Ni$_2$P in P-62m, No. 189
functional: PBEsol, quasi-harmonic to first order
average linear thermal expansion coefficient at 300 K (PBEsol): 13.8 10⁻⁶/K
linear thermal expansivity α averaged from 300 K to 1000 K using the PBEsol functional: 14.9 10⁻⁶/K
thermodynamic Gruneisen parameter γ$_{th}$ from PBEsol at T = 300 K: 2.52
PBEsol temperature derivative of pressure at constant volume at 300 K: 8.77 MPa/K
experimental value: linear thermal expansion coefficient = 15.05 10⁻⁶/K (300 to 1073 K)

Sr3CaTl12 in Im-3m
functional: PBEsol, quasi-harmonic to first order
average linear thermal expansion coefficient at 300 K (PBEsol): 30.6 10⁻⁶/K
thermodynamic Gruneisen parameter γ$_{th}$ from PBEsol at T = 300 K: 2.23
PBEsol temperature derivative of pressure at constant volume at 300 K: 3.24 MPa/K

Be$_2$C$_2$Si in P4$_2$/nmc, No. 137
functional: PBEsol, quasi-harmonic to first order
average linear thermal expansion coefficient at 300 K (PBEsol): 6.5 10⁻⁶/K
linear thermal expansivity α averaged from 300 K to 1000 K using the PBEsol functional: 9.6 10⁻⁶/K
thermodynamic Gruneisen parameter γ$_{th}$ from PBEsol at T = 300 K: 1.35
PBEsol temperature derivative of pressure at constant volume at 300 K: 3.73 MPa/K

Mo$_2$P$_3$ in P-6m2, No. 187
functional: PBEsol, quasi-harmonic to first order
average linear thermal expansion coefficient at 300 K (PBEsol): 4.5 10⁻⁶/K
linear thermal expansivity α averaged from 300 K to 1000 K using the PBEsol functional: 5.1 10⁻⁶/K
thermodynamic Gruneisen parameter γ$_{th}$ from PBEsol at T = 300 K: 1.00
PBEsol temperature derivative of pressure at constant volume at 300 K: 2.27 MPa/K